HfSnS3 (R-3) by HSE06+D3 → unit cell volume (hexagonal axes, Z = 6) 702.6 Å³
TaNbWRu (F-43m) by r2SCAN meta-GGA → cell volume 260.0 Å³, number of atoms in the cell 16
CaAg2 (P6/mmm) by PET-OMat-S (machine-learned potential) → unit cell volume 72.01 Å³, number of formula units Z 1, volume per atom 24.00 Å³
PbMo6Se8 (R-3) by r2SCAN meta-GGA → volume of the conventional unit cell (hexagonal axes, 45 atoms) 972.0 Å³
ordered V2Se0.25S0.75 (I4mm) by rVV10 → cell volume (24 atoms) 366.0 Å³
ZrSi2O6 (C2/c) by HSE06 hybrid DFT → unit-cell volume (Z = 4) 463.5 Å³
C2H2N3Cl (P21) by r²SCAN+D4 → cell volume V (16 atoms) 210.7 Å³
ScAl4P5 (I-4) by DFT-LDA → volume of the unit cell (20 atoms) 418.8 Å³, volume per atom 20.94 Å³
MgGeN2 (P3m1) by GGA-PBE → volume of the unit cell (4 atoms) 49.31 Å³
SrLaSc3RuSn2 (P4/mmm) by r2SCAN meta-GGA → volume of the conventional unit cell 430.9 Å³, number of atoms in the cell 16, volume per atom 26.93 Å³
alpha-germanium by GGA-PBE → unit cell volume 192.0 Å³, number of atoms in the cell 8, volume per atom 24.00 Å³
AgAu3Cd2O8 (P-1) by r2SCAN meta-GGA → cell volume V (14 atoms) 177.8 Å³, volume per atom 12.70 Å³